Simulation summary

Pt6Co2V (#69) by DFT-r2SCAN -> E above hull 0.0 meV/atom, atomisation energy per atom 5.70 eV per atom, density of states at the Fermi level 0.61 per eV per atom, unenhanced Sommerfeld coefficient γ 12.87 mJ/(mol K²), density ρ 17.45 g/cc, formation enthalpy with spin-orbit coupling -0.322 eV per atom
InNi2Nb2 (#136) by DFT-r2SCAN -> E above hull 0.0 meV/atom, atomisation energy per atom 5.17 eV per atom, density of states at the Fermi level 0.58 per eV per atom, unenhanced Sommerfeld coefficient γ 6.85 mJ/(mol K²), density ρ 9.08 g/cc
Ca2PdInO6 (P21/c) by DFT-r2SCAN -> E above hull 85 meV/atom, atomisation energy per atom 4.65 eV per atom, density of states at the Fermi level 0.47 per eV per atom, unenhanced Sommerfeld coefficient γ 11.0 mJ/(mol K²), density ρ 5.42 g/cc
GaNb2C MAX phase, -0.75% biaxial strain in the (0001) plane by PBEsol+DMFT -> coefficient of the T-linear term in the electronic heat capacity 4.272 mJ/(mol K²)